PET-MAD-S 1.6 (machine-learned potential) gives GaAl2N3 (I4/mmm) a unit cell volume (Z = 2) of 103.6 Å³. PBE predicts that tetragonal V2SiO7 (I-4, #82) has a unit cell volume of 1195 Å³, a number of atoms in the cell of 40 and a volume per atom of 29.87 Å³. r2SCAN predicts that cubic Sr4Os6O19 (I23, #197) has a unit-cell volume of 778.9 Å³, a number of atoms in the cell of 58 and a volume per atom of 13.43 Å³. r2SCAN predicts that tetragonal Hf8Ni (I4/mmm, #139) has a unit cell volume (Z = 2) of 371.2 Å³ and a volume per atom of 20.62 Å³. MACE-MPA-0 (machine-learned potential) predicts that orthorhombic Re3Rh5 (Pmm2, #25) has a unit-cell volume (8 atoms) of 114.5 Å³. PBEsol predicts that BaCaMg4Bi4 (Cmmm) has a cell volume of 605.0 Å³ and a number of formula units Z of 2. r2SCAN+rVV10 predicts that monoclinic Si5As3H (C2/m, #12) has a volume of the conventional unit cell (36 atoms) of 757.4 Å³. PBE+D3(BJ) gives orthorhombic BeBrCl (Pbam, #55) a conventional cell volume (12 atoms) of 294.5 Å³ and a volume per atom of 24.54 Å³. CHGNet 0.3.0+D3(BJ) (machine-learned potential) predicts that rhombohedral KY2FeO6 (R-3, #148) has a unit cell volume (hexagonal axes) of 422.9 Å³ and a number of formula units Z of 3. r2SCAN predicts that monoclinic YbNb2O6 (C2/m, #12) has a volume of the conventional unit cell of 245.3 Å³ and a number of formula units Z of 2. revTPSS gives tetragonal InPS4 (I-4, #82) a conventional cell volume of 298.4 Å³, a number of formula units Z of 2 and a volume per atom of 24.87 Å³. r2SCANh gives monoclinic Ag2CdSiTeSe3 (Cm, #8) a volume of the conventional unit cell of 431.8 Å³ and a number of formula units Z of 2. PBEsol predicts that monoclinic BaSiP2O8 (C2/m, #12) has a unit cell volume (Z = 2) of 298.5 Å³. HSE06 predicts that tetragonal Y3Sc2Ga2N7 (I4/mmm, #139) has a cell volume (Z = 2) of 347.9 Å³. r2SCAN predicts that monoclinic Cu4SiGeSe6 (Cm, #8) has a conventional cell volume of 507.3 Å³, a number of formula units Z of 2 and a volume per atom of 21.14 Å³. PBE gives Ni7B3 (P63mc) a unit-cell volume of 184.6 Å³ and a number of atoms in the cell of 20. r2SCAN predicts that Sr3HfO5 (C2) has a unit cell volume (36 atoms) of 572.4 Å³. r2SCAN+rVV10 predicts that orthorhombic BaAgCuO4 (Amm2, #38) has a unit cell volume (Z = 2) of 224.6 Å³ and a volume per atom of 16.04 Å³. PBEsol predicts that rhombohedral NaGeAs (R3m, #160) has a unit cell volume (hexagonal axes) of 210.3 Å³ and a number of formula units Z of 3. PBEsol predicts that hexagonal CaAg2Al (P6_3/mmc, #194) has a unit cell volume (8 atoms) of 165.1 Å³. r2SCAN gives hexagonal SmCdGa (P-62m, #189) a unit cell volume of 205.9 Å³ and a number of atoms in the cell of 9. PBEsol predicts that trigonal Hf8Al2C3N3 (P-3m1, #164) has a unit cell volume (Z = 1) of 221.5 Å³. AM05 predicts that rhombohedral YGaN2 (R-3m, #166) has a unit-cell volume (hexagonal axes, 12 atoms) of 142.9 Å³ and a volume per atom of 11.91 Å³. MACE-MPA-0 (machine-learned potential) predicts that tetragonal Ti3RuCoCu (P4mm, #99) has a unit cell volume (Z = 1) of 84.88 Å³ and a volume per atom of 14.15 Å³.